monoclinic AgAlGe$_2$O$_6$ in C2/c, No. 15, antisite aluminum on the germanium sublattice; DD-RSH-CAM (remark: further charges may be stable); trap level E$_t$ − E$_v$ (-/0) 1.72 eV; trap depth E$_c$ − E$_t$ (-/0) 3.81 eV
orthorhombic CaF$_3$K in Pnma, No. 62, hydrogen interstitial; DD-RSH-CAM; trap level E$_t$ − E$_v$ (-/+) 9.47 eV; trap depth E$_c$ − E$_t$ (-/+) 3.85 eV
monoclinic O$_2$Zr, lanthanum at the zirconium position next to yttrium at the zirconium position; PBE0 (remark: the host may rearrange around La_Zr–Y_Zr(+2); the host may rearrange around La_Zr–Y_Zr(+1)); trap level E$_t$ − E$_v$ (+/2+) 0.76 eV
tetragonal Al$_2$BiSb in I-42d, No. 122, silicon at the aluminum position; r2SCAN+rVV10 with HSE06 band edges (remark: further charges may be stable); trap level E$_t$ − E$_v$ (-/+) 1.13 eV; trap depth E$_c$ − E$_t$ (-/+) 0.14 eV
BaTe in P63/mmc, Na on Ba's site; DFT-HSE06 (remark: further charges may be stable); trap level E$_t$ − E$_v$ (-/+) 0.15 eV; trap depth E$_c$ − E$_t$ (-/+) 1.86 eV
HfO2 in Pca21, interstitial Cu; DFT-HSE06 (remark: further charges may be stable); trap level E$_t$ − E$_v$ (2+/3+) 0.26 eV; trap depth E$_c$ − E$_t$ (2+/3+) 5.82 eV; trap level E$_t$ − E$_v$ (+/2+) 2.02 eV; trap depth E$_c$ − E$_t$ (+/2+) 4.06 eV; trap level E$_t$ − E$_v$ (-/+) 4.74 eV; trap depth E$_c$ − E$_t$ (-/+) 1.34 eV
monoclinic Al$_2$Se$_3$ in Cc, No. 9, dysprosium at the aluminum position, Wyckoff position 4a (0.03, 0.25, 0.5); r2SCAN+rVV10 with HSE06 band edges (remark: 4f levels left out); trap level E$_t$ − E$_v$ (0/+) 0.35 eV; trap depth E$_c$ − E$_t$ (0/+) 2.62 eV; trap level E$_t$ − E$_v$ (2-/0) 2.79 eV; trap depth E$_c$ − E$_t$ (2-/0) 0.17 eV
h-BN, tungsten at the boron position; DFT-HSE06; trap level E$_t$ − E$_v$ (+/2+) 0.92 eV; trap depth E$_c$ − E$_t$ (+/2+) 4.60 eV; trap level E$_t$ − E$_v$ (0/+) 3.02 eV; trap depth E$_c$ − E$_t$ (0/+) 2.50 eV; trap level E$_t$ − E$_v$ (-/0) 3.76 eV; trap depth E$_c$ − E$_t$ (-/0) 1.76 eV